Computed values

Formula & Space group & Theory & Remark & Magnetic moment [μB/formula unit] \\
\hline
GeISbTe₂ & P-3m1, no. 164 & r²SCAN+D4 & - & 0.00 \\
HfMnO₃ & R-3, no. 148 & r²SCAN+U & - & 0.00 \\
DyLi2Pb & Fm-3m & PBEsol+SOC & other calculations of this phase find no net moment & 4.49 \\
TlSbS2 & R-3 & r²SCAN & - & 0.00 \\
MgSnTeO6 & P42nm & r²SCAN & - & 0.00 \\
IrRuY₂ & Pmma, no. 51 & r²SCAN & - & 0.00 \\
Cd₄P₃Sb & Pc, no. 7 & r²SCAN & - & 0.00 \\
rhombohedral BiFeO₃ & - & GGA-PBEsol & not the ground state & 3.18 \\
CaF₆FeTl₂ & I4/mmm, no. 139 & r²SCAN+U & - & 4.0 \\
beta′-Mg₉Si₅ & - & r²SCAN & - & 0.00 \\
BrFHg₄O₂ & Cc, no. 9 & r²SCAN+rVV10 & - & 0.00 \\
Ca₂I₆Mn & P-31m, no. 162 & rVV10 & another spin order may be lower & 5.00 \\